First-principles data

Within DFT-LDA, L21 MnRh<sub>2</sub>Si is found to have a net magnetic moment of 4.46 μB/formula unit. Within OFR2, Co<sub>3</sub>PdPt in No. 44 (remark: another spin order may be lower) is found to have a net magnetic moment of 6.04 μB/formula unit. As<sub>4</sub>Be<sub>9</sub>Te<sub>6</sub>Zn<sub>3</sub> in No. 21 was studied in HSE, where its net magnetic moment equals 0.00 μB/formula unit. Within r²SCAN, Co<sub>3</sub>GeSi<sub>2</sub> in No. 4 is found to have a net magnetic moment of 0.00 μB/formula unit. F<sub>6</sub>NiRu in No. 148 was studied in MS-PBEl (remark: other calculations of this phase find no net moment), where its net magnetic moment equals 4.0 μB/formula unit. TiNi9Ga2 in P4/mmm was studied in r²SCAN, where its net magnetic moment equals 1.70 μB/formula unit. O<sub>28</sub>OsTa<sub>7</sub>Zn<sub>8</sub> in No. 1 was studied in r²SCAN (remark: the magnetic order is undecided), where its net magnetic moment equals 3.00 μB/formula unit. Within r²SCAN, NiP<sub>4</sub>Si<sub>3</sub> in No. 26 is found to have a net magnetic moment of 0.00 μB/formula unit. CuF<sub>8</sub>K<sub>4</sub>Ni in No. 123 was studied in r²SCAN (remark: another spin order may be lower), where its net magnetic moment equals 3.00 μB/formula unit. Co<sub>2</sub>Ni<sub>8</sub>Rh in No. 12 was studied in r²SCAN, where its net magnetic moment equals 10.58 μB/formula unit. Within PBE+U, Fe<sub>4</sub>GeK<sub>2</sub>O<sub>9</sub> in No. 5 is found to have a net magnetic moment of 0.00 μB/formula unit. BFHO<sub>4</sub>V in No. 19 was studied in r²SCAN+U+rVV10, where its net magnetic moment equals 0.00 μB/formula unit. WCS in P63mc was studied in HSE, where its net magnetic moment equals 0.00 μB/formula unit. KSbClF3 in Pbca was studied in r²SCAN, where its net magnetic moment equals 0.00 μB/formula unit. BaMg<sub>3</sub>O<sub>4</sub> in No. 39 was studied in r²SCAN, where its net magnetic moment equals 0.00 μB/formula unit. Within r²SCAN, half-Heusler CdLiSb is found to have a net magnetic moment of 0.00 μB/formula unit.